First-principles data

Formula  Space group  Case  Theory  Remark  Result
ZnWO3F2  Cmcm, #63  Li substitutional on Zn (Li(Zn))  r2SCAN with HSE06 band edges  further charges may be stable  zero-phonon line (ZPL) for electron capture at q = 0 3.67 eV; relaxation energy for electron capture in charge state 0 1.66 eV; ⟨ħω⟩ (e⁻ capture, initial q = 0) 61 meV; Huang–Rhys factor S (lower bound, electron capture, q = 0) 27.2; classical CC-diagram barrier to nonradiative electron trapping by a defect of charge 0 0.60 eV; emission maximum assuming radiative electron capture by a center of charge 0 2.00 eV
Fe2WCSn  P4/mmm, #123  -  DFT-HSE06  without LO-TO splitting  highest Γ-point phonon frequency 623 1/cm
Na2InMoF8  Cmmm  -  r2SCAN+U  -  convex hull distance ΔE_hull 18 meV atom⁻¹; ρ 4.00 g/cm^3
Li5Ni4MnO10  P-1  -  DFT-HSE06  -  calculated bandgap 1.7 eV
SrIrP  P213, #198  electrons in the conduction band  r2SCAN + SOC  The undoped crystal's own electrons and holes change the coefficient by 10 μV/K or more up to 10²¹ per cm³ at 300 K, up to 10²¹ at 600 K and up to 10²¹ at 900 K, and the second set's often at heavier doping and lower temperature too. Those values, of which some even have their sign reversed, hang on the overlap, and on giving electrons and holes the same relaxation time. r2SCAN can close a real gap. HSE06 gives these bands no gap  absolute Seebeck coefficient S(T = 900 K) at doping level N = 1e+18 cm⁻³ 9 uV/K; absolute Seebeck coefficient S(T = 900 K) at doping level N = 1e+19 cm⁻³ 9 uV/K; absolute Seebeck coefficient S(T = 900 K) at doping level N = 1e+20 cm⁻³ 9 uV/K; absolute Seebeck coefficient S(T = 900 K) at doping level N = 1e+21 cm⁻³ 7 uV/K
HfTiNi  Cmcm, #63  -  DFT-r2SCAN  -  net magnetization 0.0 μB/atom
K2CdCl3F  Immm, #71  -  r2SCAN+rVV10  -  mean K Bader volume 21.7 Å³; mean Cd Bader volume 14.5 Å³; mean Cl Bader volume 34.0 Å³; mean F Bader volume 16.7 Å³
NbWVO9  P3m1, #156  -  DFT-r2SCAN  -  enthalpy of formation -2.1 eV atom⁻¹
YRu2Sb2  I4/mmm, #139  -  DFT-PBEsol  -  lowest optical-branch frequency at the BZ center (negative for an imaginary mode) 80.77 1/cm
stibioclaudetite (SbAsO3)  P21/c, #14  vanadium substitutional on As, in the growth that favours it most  r2SCAN+rVV10 with HSE06 band edges  -  defect formation energy at the valence band maximum (q = +1) 0.42 eV; defect formation energy at the valence band maximum (q = 0) 2.41 eV; defect formation energy at the valence band maximum (q = -1) 5.75 eV; defect formation energy at the valence band maximum (q = -2) 9.18 eV; defect formation energy at the valence band maximum (q = -3) 13.14 eV
zircon-type ZrSiO4  -  Cl substitutional on O (Cl(O))  DFT-HSE06  -  (1+/1-) level relative to the valence band maximum 5.03 eV; (1+/1-) level's depth below the conduction band minimum 1.42 eV
layered perovskite Sr2RuO4  I4/mmm  -  revPBE+D3  -  net magnetization 0.0 μB/atom
Cs2LiScBi2  Ibam, #72  -  r2SCAN+rVV10  -  Cs 5p orbital occupancy per atom 6.0; centre of gravity of the occupied Cs 5p states with respect to the top of the valence band -9.63 eV; Sc 3d orbital occupancy per atom 1.6; centre of gravity of the occupied Sc 3d states with respect to the top of the valence band -1.15 eV; Bi 6s orbital occupancy per atom 1.7; centre of gravity of the occupied Bi 6s states with respect to the top of the valence band -9.89 eV
RbLaUS4  Imma  -  r2SCAN+rVV10  -  calculated minimum vertical gap between the valence and conduction bands 0.68 eV; calculated SOC-corrected band gap 0.49 eV
RuPtGaAl  F-43m, #216  -  DFT-r2SCAN  -  enthalpy of formation -0.7 eV atom⁻¹
Mg2SnGeP4  Pc, #7  (010) face  r2SCAN+rVV10  -  surface energy γ 0.8 J/m²
VMo4Al  C2/m  -  DFT-r2SCAN  -  NN Mo–Mo separation 2.65 Å; nearest-neighbour bond length d(V–Mo) 2.66 Å; nearest-neighbour bond length d(Mo–Al) 2.72 Å
Ca2Al3Ga5  P2, #3  -  DFT-HSE06  doubtful: it includes the strain energy of another functional's geometry  enthalpy of formation -0.3 eV atom⁻¹
B2 TiRu  Pm-3m, #221  -  r2SCAN+D3(BJ)-ATM+SOC  -  density of electronic states g(E) within roughly 0.4 eV on either side of the Fermi level 0.249 states/eV per atom
HfZrO4  Pc  Al on Hf's site next to Al on Hf's site, an ordered alloy  DFT-HSE06  -  metastable (1-/2-) level relative to the valence band maximum 1.37 eV; metastable (1-/2-) level's depth below the conduction band minimum 4.22 eV
beta-NiUO4  -  at 600 K  r2SCAN+U  -  phononic part of the thermal conductivity 3.5 W m-1 K-1; phonon thermal conductivity of the isotopically pure crystal 3.5 W m-1 K-1; lattice thermal conductivity at a grain size of 100 nm 3.0 W m-1 K-1; lattice thermal diffusivity α_L 1.1 mm²/s; isochoric heat capacity per unit volume 3.21 MJ/(m³ K); anharmonic phonon linewidth as a percentage of phonon frequency (weighted by heat capacity) 7.1
Ti3TeS5  Cm, #8  -  rVV10  -  enthalpy of formation -1.2 eV atom⁻¹
Na8(NO3)6(O2)  R-3  -  r2SCAN+rVV10  -  ρ 2.13 g/cm^3; decomposition energy ΔE_d (compound minus competing phases) 147 meV atom⁻¹; E_coh 3.70 eV atom⁻¹
Cu2Br13  P-1, #2  -  DFT-HSE06  -  calculated bandgap 0.5 eV